We ran r²SCAN+rVV10 on CaLa2Te3 in Immm and found that its energy above hull (E_hull) is 31 meV atom⁻¹, its cohesive energy per atom is 4.87 eV/atom, its D(EF) is 0.50 per eV per atom, its bare electronic specific heat coefficient γ is 7.08 mJ/(mol K²), its density is 5.86 g/cm^3 and its formation energy with SOC is -1.832 eV/atom.
We ran r²SCAN+rVV10 on AgW6Te6 in C2/m and found that its energy above hull (E_hull) is 43 meV atom⁻¹, its cohesive energy per atom is 5.31 eV/atom, its D(EF) is 0.24 per eV per atom, its bare electronic specific heat coefficient γ is 7.5 mJ/(mol K²), its density is 9.94 g/cm^3 and its formation energy with SOC is -0.015 eV/atom.
We ran r2SCAN on Au3Sn2Si in C2/c and found that its energy above hull (E_hull) is 84 meV atom⁻¹, its cohesive energy per atom is 3.58 eV/atom, its D(EF) is 0.36 per eV per atom, its bare electronic specific heat coefficient γ is 5.04 mJ/(mol K²), its density is 10.38 g/cm^3 and its formation energy with SOC is -0.023 eV/atom.
When Hf3NiPt2Zn3 in P-62m is calculated with r2SCAN, the energy above hull (E_hull) is 23 meV atom⁻¹, the cohesive energy per atom is 5.12 eV/atom, the D(EF) is 0.56 per eV per atom, the bare electronic specific heat coefficient γ is 11.79 mJ/(mol K²), the density is 13.27 g/cm^3 and the formation energy with SOC is -0.731 eV/atom.
We ran r2SCAN on Ni6CuB2 in Immm and found that its energy above hull (E_hull) is 71 meV atom⁻¹, its cohesive energy per atom is 5.05 eV/atom, its D(EF) is 0.49 per eV per atom, its bare electronic specific heat coefficient γ is 10.35 mJ/(mol K²) and its density is 8.58 g/cm^3.
We ran r2SCAN on La6CoGa2 in P-62m and found that its energy above hull (E_hull) is 67 meV atom⁻¹, its cohesive energy per atom is 4.06 eV/atom, its D(EF) is 1.24 per eV per atom, its bare electronic specific heat coefficient γ is 26.28 mJ/(mol K²) and its density is 6.69 g/cm^3.
We ran r2SCAN on Ti4AlCN2 in P63/mmc and found that its energy above hull (E_hull) is 9 meV atom⁻¹, its cohesive energy per atom is 6.34 eV/atom, its D(EF) is 0.43 per eV per atom, its bare electronic specific heat coefficient γ is 8.08 mJ/(mol K²) and its density is 4.69 g/cm^3.
We ran r2SCAN on Zr6AuSn in Pm-3 and found that its energy above hull (E_hull) is 0.0 meV atom⁻¹, its cohesive energy per atom is 5.51 eV/atom, its D(EF) is 0.43 per eV per atom, its bare electronic specific heat coefficient γ is 8.00 mJ/(mol K²), its density is 8.32 g/cm^3 and its formation energy with SOC is -0.420 eV/atom.
When Li2Cu2NpTe4 in C2/m is calculated with r²SCAN+rVV10, the energy above hull (E_hull) is 67 meV atom⁻¹, the cohesive energy per atom is 3.69 eV/atom, the D(EF) is 0.30 per eV per atom, the bare electronic specific heat coefficient γ is 6.30 mJ/(mol K²), the density is 6.46 g/cm^3 and the formation energy with SOC is -0.737 eV/atom.
We ran r²SCAN+rVV10 on Rb2UZr2Se6 in C2/m and found that its energy above hull (E_hull) is 18 meV atom⁻¹, its cohesive energy per atom is 4.86 eV/atom, its D(EF) is 0.36 per eV per atom, its bare electronic specific heat coefficient γ is 9.5 mJ/(mol K²), its density is 5.33 g/cm^3 and its formation energy with SOC is -1.598 eV/atom.
We ran r2SCAN on CaCoRhAs2 in I-4m2 and found that its energy above hull (E_hull) is 37 meV atom⁻¹, its cohesive energy per atom is 4.31 eV/atom, its D(EF) is 0.36 per eV per atom, its bare electronic specific heat coefficient γ is 4.25 mJ/(mol K²) and its density is 6.72 g/cm^3.
We ran r2SCAN on La3Zn4Ga4 in Immm and found that its energy above hull (E_hull) is 18 meV atom⁻¹, its cohesive energy per atom is 3.24 eV/atom, its D(EF) is 0.52 per eV per atom, its bare electronic specific heat coefficient γ is 13.4 mJ/(mol K²) and its density is 6.61 g/cm^3.
When CaPd12Bi3 in P4/mmm is calculated with r2SCAN, the energy above hull (E_hull) is 15 meV atom⁻¹, the cohesive energy per atom is 3.95 eV/atom, the D(EF) is 0.30 per eV per atom, the bare electronic specific heat coefficient γ is 11.5 mJ/(mol K²), the density is 11.74 g/cm^3 and the formation energy with SOC is -0.271 eV/atom.
We ran r2SCAN on CaZnSn2 in P4/mmm and found that its energy above hull (E_hull) is 161 meV atom⁻¹, its cohesive energy per atom is 2.80 eV/atom, its D(EF) is 0.39 per eV per atom, its bare electronic specific heat coefficient γ is 3.64 mJ/(mol K²), its density is 5.97 g/cm^3 and its formation energy with SOC is -0.281 eV/atom.
When HfMnIr2 in P4/mmm is calculated with r2SCAN, the energy above hull (E_hull) is 0.0 meV atom⁻¹, the cohesive energy per atom is 6.80 eV/atom, the D(EF) is 0.29 per eV per atom, the bare electronic specific heat coefficient γ is 2.72 mJ/(mol K²), the density is 16.46 g/cm^3 and the formation energy with SOC is -0.831 eV/atom.
When GdYZr2Sb2 in I4mm is calculated with r²SCAN+rVV10, the energy above hull (E_hull) is 8 meV atom⁻¹, the cohesive energy per atom is 5.31 eV/atom, the D(EF) is 0.67 per eV per atom, the bare electronic specific heat coefficient γ is 9.42 mJ/(mol K²), the density is 7.34 g/cm^3 and the formation energy with SOC is -0.951 eV/atom.
When IrCu2Zn in P4/mmm is calculated with r2SCAN, the energy above hull (E_hull) is 16 meV atom⁻¹, the cohesive energy per atom is 4.20 eV/atom, the D(EF) is 0.47 per eV per atom, the bare electronic specific heat coefficient γ is 4.40 mJ/(mol K²), the density is 12.67 g/cm^3 and the formation energy with SOC is -0.099 eV/atom.
We ran r2SCAN on Cr2PdPt5 in Pbam and found that its energy above hull (E_hull) is 16 meV atom⁻¹, its cohesive energy per atom is 5.24 eV/atom, its D(EF) is 1.24 per eV per atom, its bare electronic specific heat coefficient γ is 23.44 mJ/(mol K²), its density is 16.57 g/cm^3 and its formation energy with SOC is -0.298 eV/atom.
When Ca3SbO6 in C2/m is calculated with r2SCAN, the energy above hull (E_hull) is 81 meV atom⁻¹, the cohesive energy per atom is 5.09 eV/atom, the D(EF) is 0.16 per eV per atom, the bare electronic specific heat coefficient γ is 3.8 mJ/(mol K²), the density is 4.11 g/cm^3 and the formation energy with SOC is -2.502 eV/atom.
When Y2FeZnC in P4/mmm is calculated with r2SCAN, the energy above hull (E_hull) is 0.0 meV atom⁻¹, the cohesive energy per atom is 4.75 eV/atom, the D(EF) is 0.58 per eV per atom, the bare electronic specific heat coefficient γ is 6.85 mJ/(mol K²) and the density is 5.62 g/cm^3.
We ran r2SCAN on Ti4ZnC2 in Cmcm and found that its energy above hull (E_hull) is 41 meV atom⁻¹, its cohesive energy per atom is 5.74 eV/atom, its D(EF) is 0.47 per eV per atom, its bare electronic specific heat coefficient γ is 7.77 mJ/(mol K²) and its density is 5.15 g/cm^3.
When Ni5CoSe12 in C2/m is calculated with r²SCAN+rVV10, the energy above hull (E_hull) is 11 meV atom⁻¹, the cohesive energy per atom is 3.78 eV/atom, the D(EF) is 0.29 per eV per atom, the bare electronic specific heat coefficient γ is 12.2 mJ/(mol K²) and the density is 6.43 g/cm^3.
When Ti2VPt in P4/mmm is calculated with r2SCAN, the energy above hull (E_hull) is 54 meV atom⁻¹, the cohesive energy per atom is 5.52 eV/atom, the D(EF) is 0.69 per eV per atom, the bare electronic specific heat coefficient γ is 6.48 mJ/(mol K²), the density is 9.23 g/cm^3 and the formation energy with SOC is -0.582 eV/atom.
When MnNi2Rh5 in I4/mmm is calculated with r2SCAN, the energy above hull (E_hull) is 33 meV atom⁻¹, the cohesive energy per atom is 5.06 eV/atom, the D(EF) is 0.95 per eV per atom, the bare electronic specific heat coefficient γ is 18.00 mJ/(mol K²) and the density is 10.95 g/cm^3.